Simulation summary

monoclinic U₃F₁₂·H₂O (Cm) was studied in r2SCAN+U, where its electron mass (along b) equals 45 m_e.
orthorhombic Sc₂HfPd₅ (Pbam) was studied in r²SCAN, where its mean Bader basin volume (Sc) equals 10.4 Å³, its mean Bader basin volume (Hf) equals 13.1 Å³ and its mean Bader basin volume (Pd) equals 20.4 Å³.
Within r2SCAN+rVV10, monoclinic HgSnBrCl (Pm) is found to have a nearest neighbours (Sn–Br) of 2.72 Å, a nearest neighbours (Sn–Cl) of 2.75 Å and a nearest neighbours (Hg–Sn) of 3.00 Å.
Within r²SCAN, FeIn2Si (P4/nmm) is found to have a volume of 18 Å³/atom.